Within linear response in r2SCAN, Al12Nb (Im-3) is found to have an electron-phonon coupling constant λ (r2SCAN) of 0.79.